* ScKP2S6 (Fdd2): r2SCAN+rVV10 (remark: elastically unstable) elastic constant C11 13.5 GPa, elastic constant C12 11.8 GPa, elastic constant C13 17.2 GPa, elastic constant C22 22.6 GPa, elastic constant C23 14.4 GPa, elastic constant C33 58.8 GPa